{"formula": "Ti4RuO2", "sg": "I4/mmm", "xc": "r2SCAN", "magnetic moment per formula unit [μB]": 0.00}